Computed values

Calculations on AuAlTe (C2/m) with r2SCAN+rVV10 yield a DOS(E_F) (with SOC) of 0.09 per eV per atom.
Calculations on Na₃H₂Cl (P-3m1) with hybrid DFT (HSE06) yield a calculated E_g^dir of 5.25 eV and a calculated E_gap with SO coupling of 5.06 eV.
With DFT (r2SCAN), we obtain for RuRh4In5 (P4/mmm) (remark: metallic, and in good metals electrons carry most of the heat) a K/μ of 2.47, a longitudinal acoustic velocity of 4.94 km/s, a transverse elastic wave velocity v_t of 2.53 km/s, a mean sound velocity v_m of 2.84 km/s, a T_D of 332 K and a minimum lattice contribution to the thermal conductivity of 0.86 W/mK.
With DFT (r2SCAN), we obtain for Ba₂Ag₅Ga₃ (P-4m2) a number of 4p electrons per gallium atom in filled states of 2.5 and an E_F-referenced center of mass of the occupied Ga 4p partial DOS of -2.61 eV.
Calculations on NaLiNbCl₆ (P-31c) with r2SCAN+rVV10 yield a number of 4d electrons per niobium atom in filled states of 3.5, a number of 3p electrons per chlorine atom in filled states of 5.5 and a Cl 3p-band center vs. VBM (occupied states) of -3.93 eV.
Calculations on CClN (I4mm) (at p = 4.5 GPa) with r2SCAN+D3(BJ) (remark: doubtful: two programs disagree under rVV10) yield an average electron effective mass of 1.07 mₑ.
Calculations on a sheet of Cd2SeTe with rMS-RPBEl yield a WF of 4.5 eV.
Calculations on Rh₂IrZn (P4/mmm) with DFT (r2SCAN) yield a mean imaginary dielectric constant ε₂ due to interband transitions at wavelengths of 800 to 2500 nm of 76.